r2SCAN+U run on ludlamite Fe₃(PO₄)₂·4H₂O finished: number of electrons in occupied 2p states per O atom = 5.1, centroid of the occupied O 2p PDOS (E_VBM = 0) = -4.91 eV
r2SCAN+rVV10 run on monoclinic Hg₂SeO₂F₂ in P2/c finished: number of electrons in occupied 5d states per Hg atom = 9.9, centroid of the occupied Hg 5d PDOS (E_VBM = 0) = -4.71 eV, number of electrons in occupied 4p states per Se atom = 2.0, centroid of the occupied Se 4p PDOS (E_VBM = 0) = -4.90 eV, number of electrons in occupied 2p states per O atom = 4.9, centroid of the occupied O 2p PDOS (E_VBM = 0) = -2.54 eV
r2SCAN+rVV10 run on monoclinic ZrVTe₄ in P2/m finished: number of electrons in occupied 4d states per Zr atom = 2.9, number of electrons in occupied 3d states per V atom = 3.8, DOS-weighted average of E − EF over occupied V 3d states = -1.60 eV, number of electrons in occupied 5s states per Te atom = 1.8, DOS-weighted average of E − EF over occupied Te 5s states = -10.95 eV, number of electrons in occupied 5p states per Te atom = 4.3
DFT (r2SCAN) run on monoclinic K₂Zn₂Mo₃O₁₂ in P2₁/c finished: number of electrons in occupied 3p states per K atom = 6.0, centroid of the occupied K 3p PDOS (E_VBM = 0) = -10.98 eV, number of electrons in occupied 3d states per Zn atom = 9.9, centroid of the occupied Zn 3d PDOS (E_VBM = 0) = -3.85 eV, number of electrons in occupied 4d states per Mo atom = 3.4, centroid of the occupied Mo 4d PDOS (E_VBM = 0) = -3.66 eV
r2SCAN+rVV10 run on trigonal Cm₂SiAt₂ in P-3m1 finished: Cm 6d orbital occupancy per atom = 2.0, occupied Cm 6d band center relative to the Fermi level = -2.46 eV, Cm 5f orbital occupancy per atom = 7.1, occupied Cm 5f band center relative to the Fermi level = -3.43 eV, number of electrons in occupied 3p states per Si atom = 3.1, DOS-weighted average of E − EF over occupied Si 3p states = -1.13 eV
r2SCAN+U run on monoclinic BaPu(PO₄)₂ in C2/m finished: number of electrons in occupied 3p states per P atom = 1.0, centroid of the occupied P 3p PDOS (E_VBM = 0) = -4.97 eV, number of electrons in occupied 2p states per O atom = 5.0, centroid of the occupied O 2p PDOS (E_VBM = 0) = -2.72 eV
DFT (r2SCAN) run on orthorhombic Hf₂Fe₃Si₄ in Cmce finished: number of electrons in occupied 5d states per Hf atom = 3.3, DOS-weighted average of E − EF over occupied Hf 5d states = -3.08 eV, number of electrons in occupied 3d states per Fe atom = 7.0, DOS-weighted average of E − EF over occupied Fe 3d states = -2.31 eV, number of electrons in occupied 3p states per Si atom = 2.9, DOS-weighted average of E − EF over occupied Si 3p states = -4.35 eV
DFT (r2SCAN) run on tetragonal CoRh₆Ir in P4/mmm finished: number of electrons in occupied 3d states per Co atom = 7.6, DOS-weighted average of E − EF over occupied Co 3d states = -2.83 eV, number of electrons in occupied 4d states per Rh atom = 8.2, DOS-weighted average of E − EF over occupied Rh 4d states = -3.14 eV, number of electrons in occupied 5d states per Ir atom = 7.8, DOS-weighted average of E − EF over occupied Ir 5d states = -3.79 eV